Calculated properties

crystal & space group & theory & result \\
\hline
Ag$_2$Zn$_5$Ga & I4mm & DFT (r2SCAN) & shortest Zn–Ga distance 2.59 Å; shortest Zn–Zn bond length 2.70 Å; shortest Ag–Zn distance 2.72 Å \\
SrY2Pt9 & R-3m & DFT (r2SCAN) & shortest Pt–Pt bond length 2.66 Å; shortest Y–Pt distance 3.07 Å; shortest Sr–Pt distance 3.13 Å \\
Na$_3$Pb$_2$TcO$_6$ & C2/m & DFT (r2SCAN) & shortest Tc–O distance 2.00 Å; shortest Na–O distance 2.34 Å; shortest Pb–O distance 2.44 Å \\
Ti$_4$W$_2$Al$_3$C$_3$ & C2/c & DFT (r2SCAN) & shortest W–C distance 2.06 Å; shortest Ti–C distance 2.10 Å; shortest W–Al distance 2.79 Å \\
ordered NiTe$_{0.5}$Se$_{0.5}$ & Amm2 & DFT (r2SCAN) & shortest Ni–Se distance 2.38 Å; shortest Ni–Te distance 2.51 Å \\
W$_2$Al & P$\bar{3}$m1 & DFT (r2SCAN) & shortest W–W bond length 2.66 Å; shortest Al–Al bond length 2.72 Å \\
TlMn$_2$InCl$_6$ & C2/c & r2SCAN+U+rVV10 & shortest Mn–Cl distance 2.33 Å; shortest In–Cl distance 3.01 Å; shortest Tl–Cl distance 3.16 Å \\
Na2PH & Cmcm & DFT (r2SCAN) & shortest P–H distance 1.44 Å; shortest Na–H distance 2.52 Å \\